* Ag₂MgSe₄Si [I-42m]: r2SCAN+rVV10 formation energy -0.6 eV atom⁻¹
* B₄CrTh [Pbam]: r2SCAN+SOC m_orb(Cr) for M ∥ a -0.030 μB, m_orb(Cr) for M ∥ b -0.030 μB
* NiPt₄Te₄ [P2/m]: r²SCAN formation energy -0.3 eV atom⁻¹
* Nb₂Te₃ [C2/m]: MACE-MPA-0 (machine-learned potential) formation energy -0.5 eV atom⁻¹
* AlCdCuS₃ [Cm]: r²SCAN (remark: signs depend on the cell's orientation) electro-optic tensor element r53 0.67 pm/V, electro-optic tensor element r51 -0.32 pm/V, electro-optic tensor element r62 0.27 pm/V, electro-optic tensor element r21 0.22 pm/V
* CdCrF₆ [R-3]: r2SCAN+SOC spin part of the magnetisation 0.22 T
* AlCdInSe₃Te [P1]: r2SCAN+rVV10 shifted to the HSE06 gap long-wavelength limit of the optical refractive index n∞ 2.59, high-frequency dielectric constant ε∞ 6.70, real refractive index (589 nm) 2.88, double refraction at long wavelengths 0.076, 589 nm birefringence 0.188, direct absorption edge (α = 1 μm⁻¹) 2.26 eV
* CaCu₃Ga₂O₁₂Ru₂ [Pn-3]: r2SCAN+U mean Bader atomic volume of calcium 10.9 Å^3, mean Bader atomic volume of copper 9.4 Å^3, mean Bader atomic volume of gallium 6.8 Å^3, mean Bader atomic volume of ruthenium 9.6 Å^3, mean Bader atomic volume of oxygen 10.7 Å^3
* BaCuMg₄ [Pmma]: r²SCAN G 16.7 GPa, elastic modulus (E) 42.2 GPa, Poisson's ratio σ 0.26, crystallographic density Dx 3.13 g/cc, bulk modulus B 28.8 GPa, universal anisotropy 1.2
* B2 RuZr [Pm-3m]: BLYP net magnetic moment μ 0.0 μB per atom
* Se₁₀Sn₃V₂ [C2/m]: rVV10 (remark: without LO-TO splitting) highest phonon wavenumber at q = 0 (without LO–TO splitting) 225 1/cm
* BCRh₆Y₂ [Fm-3m]: r²SCAN (remark: without LO-TO splitting) highest phonon wavenumber at q = 0 (without LO–TO splitting) 628 1/cm
* Ag2Ga2TeS3 [C2]: r²SCAN formation energy relative to the convex hull 25 meV atom⁻¹, cohesive energy per atom 3.35 eV atom⁻¹, crystallographic density Dx 5.10 g/cc, formation energy with SOC -0.532 eV atom⁻¹
* CdN₃TaZn [Cm], 2 + 2 superlattice: PBEsol conduction-band effective mass 0.64 m₀
* FSSr [Cmce], vacant F site: r2SCAN with HSE06 band edges no-phonon line energy for hole trapping by the defect in charge state -2 2.08 eV, structural relaxation energy after a defect of charge -2 captures a hole 1.21 eV, average phonon energy ⟨ħω⟩ for hole trapping at a defect of charge -2 27 meV, lower bound on the HR factor for hole capture at charge -2 43.9, classical hole capture barrier from the configuration coordinate diagram (initial charge -2) 0.16 eV, free-to-bound emission peak (radiative hole capture, initial q = -2) 0.88 eV
* Cl₄Cs₆Po [Cmcm]: r2SCAN+rVV10 average Cs Bader charge 0.81 e, average Po Bader charge -1.42 e, average Cl Bader charge -0.86 e